compound, space group, theory, N(EF) [per eV per atom]
Nb4C3N, P2/c, r2SCAN, 0.28